Calculated properties

With EAM (force field), we obtain for WPt8 (space group I4/mmm) a unit cell volume of 276.2 Å³ and a number of atoms in the cell of 18.
With r2SCAN+U, we obtain for kutnahorite (CaMn(CO3)2) a unit cell volume (hexagonal axes) of 337.2 Å³ and a number of formula units Z of 3.
Calculations on CdHg3Zn2Se6 (space group P1) with r²SCAN (remark: doubtful: two programs disagree under PBEsol) yield a unit cell volume of 323.2 Å³ and a number of atoms in the cell of 12.
With r²SCAN, we obtain for La2PbSnO6 (space group R3) a unit cell volume (hexagonal axes) of 487.1 Å³ and a number of atoms in the cell of 30.
Calculations on InAlO3 (space group C2/m) with MACE-MPA-0 (machine-learned potential) yield a unit cell volume (Z = 4) of 243.7 Å³ and a volume per atom of 12.19 Å³.
With PBE, we obtain for Hf2GeSiO8 (space group Imm2) a unit cell volume of 260.3 Å³ and a number of formula units Z of 2.
Calculations on LaHoZn2 (space group Fm-3m) with r²SCAN yield a unit cell volume (16 atoms) of 388.5 Å³ and a volume per atom of 24.28 Å³.
Calculations on zinc-blende BP with HSE06 yield a unit cell volume of 92.64 Å³ and a number of atoms in the cell of 8.
Calculations on Cd4S2SeTe (space group C2/m) with LDA yield a unit cell volume of 340.8 Å³ and a number of formula units Z of 2.
Calculations on CoPtSi2 (space group Pmc21) with HISS yield a unit cell volume (8 atoms) of 102.4 Å³.
With PBEsol, we obtain for Ca2Fe2Pb2C (space group C2/m) a unit cell volume of 276.8 Å³ and a number of formula units Z of 2.
Calculations on NaNiVO4 (space group R-3) with r²SCAN yield a unit cell volume (hexagonal axes) of 559.9 Å³, a number of formula units Z of 6 and a volume per atom of 13.33 Å³.